{"compound": "C4H4N6S5", "space_group": "P21/c", "method": "r2SCAN+D3(BJ)", "effective mass of electrons [m_0]": 2.76}